DFT results

Task: estimate the r2SCAN+rVV10 result for hexagonal Cd(0001) on top of spinel MgSc2S4(100).
Answer: shortest interatomic distance across the interface 2.69 Å

Task: estimate the r2SCAN+rVV10 result for Fm-3m Cu(111) on P42/m PdS(110).
Answer: shortest interatomic distance across the interface 2.19 Å and interfacial dipole energy -0.83 eV

Task: estimate the r2SCAN+rVV10 result for tetragonal MnAl(201) on top of cubic K2Se(110), fit 2.
Answer: shortest interatomic distance across the interface 2.62 Å and interfacial dipole energy 2.48 eV

Q: What does r2SCAN+rVV10 give for hexagonal ZrNi3(10-11) on top of orthorhombic ScAlN2(010) [wurtzite (10-10)]?
A: The shortest interatomic distance across the interface is 1.87 Å and the interfacial dipole energy is 2.02 eV.

Task: estimate the r2SCAN+rVV10 result for monoclinic TaSb2(10-1) on top of rhombohedral GeTe(11-20).
Answer: shortest interatomic distance across the interface 2.73 Å and interfacial dipole energy 0.04 eV

Task: estimate the r2SCAN+rVV10 result for F-43m AlP(110) on Im-3 IrSb3(110).
Answer: shortest interatomic distance across the interface 2.38 Å

Task: estimate the r2SCAN+rVV10 result for tetragonal MnPd(001) on top of tetragonal YSi2(001).
Answer: shortest interatomic distance across the interface 2.48 Å

Task: estimate the r2SCAN+rVV10 result for cubic ZrB12(110) on top of 1:2 ordered perovskite Ba3MgNb2O9(11-20).
Answer: shortest interatomic distance across the interface 1.40 Å and interfacial dipole energy 2.32 eV

Task: estimate the r2SCAN+rVV10 result for Fm-3m Pt(111) on Pnma Sn2S3(001).
Answer: shortest interatomic distance across the interface 2.23 Å and interfacial dipole energy 1.00 eV

Q: What does r2SCAN+rVV10 give for hexagonal BaAg5(0001) on top of tetragonal Ga2AsP(100) [zincblende (110)]?
A: The shortest interatomic distance across the interface is 2.56 Å and the interfacial dipole energy is -2.19 eV.

Task: estimate the r2SCAN+rVV10 result for hexagonal Re(0001) on top of pyrochlore Lu2Sn2O7(110).
Answer: shortest interatomic distance across the interface 2.07 Å and interfacial dipole energy 1.34 eV

Q: What does r2SCAN+rVV10 give for trigonal Ni2In3(10-10) on top of orthorhombic Pd3Te2(010)?
A: The shortest interatomic distance across the interface is 2.52 Å and the work function difference (Ni2In3 minus Pd3Te2) is -0.421 eV.

Task: estimate the r2SCAN+rVV10 result for hexagonal C(0001) on top of orthorhombic GeF2(011).
Answer: shortest interatomic distance across the interface 3.10 Å and interfacial dipole energy -0.20 eV

Task: estimate the r2SCAN+rVV10 result for tetragonal YSi2(001) on top of Ruddlesden-Popper Ca3Ti2O7(100).
Answer: shortest interatomic distance across the interface 1.74 Å and interfacial dipole energy 3.00 eV

Task: estimate the r2SCAN+rVV10 result for hexagonal WN(10-12) on top of h-YInO3(10-10).
Answer: shortest interatomic distance across the interface 1.84 Å and interfacial dipole energy 1.58 eV

Q: What does r2SCAN+rVV10 give for cubic RuAl(110) on top of trigonal Si3N4(10-10)?
A: The shortest interatomic distance across the interface is 1.92 Å and the interfacial dipole energy is -1.44 eV.

Task: estimate the r2SCAN+rVV10 result for cubic Fe(110) on top of rhombohedral CaMgC2O6(10-11).
Answer: shortest interatomic distance across the interface 2.15 Å and interfacial dipole energy 2.44 eV

Q: What does r2SCAN+rVV10 give for cubic ZrN(100) on top of hexagonal Ti3Se4(10-10)?
A: The shortest interatomic distance across the interface is 2.00 Å and the work function difference (ZrN minus Ti3Se4) is -1.44 eV.

Task: estimate the r2SCAN+rVV10 result for TaN(11-20) [P-6m2] on top of orthorhombic Ca3VN3(010).
Answer: shortest interatomic distance across the interface 2.26 Å and interfacial dipole energy 3.41 eV

Task: estimate the r2SCAN+rVV10 result for oP10-CrB4(100) on top of fcc Cu(110), fit 4.
Answer: shortest interatomic distance across the interface 2.07 Å

Q: What does r2SCAN+rVV10 give for C15 YPt2(100) on top of SiO2(001) [P41212]?
A: The shortest interatomic distance across the interface is 2.13 Å.

Q: What does r2SCAN+rVV10 give for tetragonal NbP(103) on top of tetragonal BaWO4(001)?
A: The shortest interatomic distance across the interface is 2.26 Å and the interfacial dipole energy is 0.99 eV.

Q: What does r2SCAN+rVV10 give for cubic ScSe(100) on top of stannite Ag2ZnSnS4(001)?
A: The shortest interatomic distance across the interface is 2.33 Å and the interfacial dipole energy is -1.78 eV.

Q: What does r2SCAN+rVV10 give for β-W(110) on top of olivine-type Ca2GeO4(100)?
A: The shortest interatomic distance across the interface is 1.87 Å and the interfacial dipole energy is 3.00 eV.

Q: What does r2SCAN+rVV10 give for bcc Cs(100) on top of monoclinic GaTe(20-1)?
A: The shortest interatomic distance across the interface is 3.50 Å and the interfacial dipole energy is -1.89 eV.

Task: estimate the r2SCAN+rVV10 result for trigonal SiO2(10-11) on top of cubic NaBr(110), fit 2.
Answer: shortest interatomic distance across the interface 2.14 Å

Task: estimate the r2SCAN+rVV10 result for orthorhombic Si2N2O(100) on top of rhombohedral MoS2(0001).
Answer: shortest interatomic distance across the interface 2.74 Å

Task: estimate the r2SCAN+rVV10 result for Fm-3m Al(100) on P-3m1 SrMg2N2(10-11).
Answer: shortest interatomic distance across the interface 1.85 Å and interfacial dipole energy 1.87 eV

Task: estimate the r2SCAN+rVV10 result for cubic BaZrO3(100) on top of chalcopyrite MgGeP2(001).
Answer: shortest interatomic distance across the interface 1.73 Å

Q: What does r2SCAN+rVV10 give for tetragonal W5Si3(100) on top of cubic C(100), fit 2?
A: The shortest interatomic distance across the interface is 2.03 Å and the interfacial dipole energy is -0.956 eV.

Task: estimate the r2SCAN+rVV10 result for fcc Au(111) on top of β-Ba2TiO4(10-1).
Answer: shortest interatomic distance across the interface 2.14 Å and interfacial dipole energy 1.83 eV

Task: estimate the r2SCAN+rVV10 result for fcc Pb(100) on top of tetragonal NbAs(001).
Answer: shortest interatomic distance across the interface 3.13 Å